* Rb4Y3PuO8 (space group R-3m, rhombohedral): r2SCAN+U other spins edge below the valence band top 2.72 eV, other spins edge above the conduction band bottom 0.22 eV
* C14H12N2O4Pb (space group P-1, triclinic): r2SCAN+rVV10 shifted to the HSE06 gap onset of direct absorption at 1 per μm 3.59 eV, computed onset above band gap 0.07 eV, onset of direct absorption at 10 per μm 3.80 eV, direct absorption at 589 nm 0.00 per μm, efficiency of an ideal solar cell 0.5 μm thick by direct absorption 0.9 %
* La3Rh4Zn7 (space group C2/m, monoclinic): r2SCAN plasma frequency 3.37 eV, rms Fermi velocity 4.23 ×10⁵ m/s, resistivity times mean free path 19.5 ×10⁻¹⁶ Ω m², lowest plasma frequency 2.17 eV, highest plasma frequency 3.86 eV, resistivity times mean free path along best axis 15.0 ×10⁻¹⁶ Ω m²
* crystalline Ir3Ru deposited on a-ZrO2, with 7 O/nm² at the interface: r2SCAN (remark: a learned potential made the glass) work function of the parted electrode 6.352 eV, unrelaxed work of separation 1.425 J/m²
* Fe2Ir (space group C2/m, monoclinic): r2SCAN magnetic moment 2.24 μB per atom
* Ho2CrS4 (space group Pca21): r2SCAN nearest neighbours (Cr–S) 2.43 Å, nearest neighbours (Ho–S) 2.65 Å
* YScCr2O8 (space group F222, orthorhombic): r2SCAN+U Curie temperature 52 K, mean field temperature 73 K, Curie Weiss temperature 73 K, magnon bandwidth 70 meV, spin wave stiffness 105 meV Å², exchange stiffness 0.57 pJ/m
* HfTiCSe (space group R3m): r2SCAN permittivity at 633 nm (ε1) 4.5, permittivity at 633 nm (ε2) 13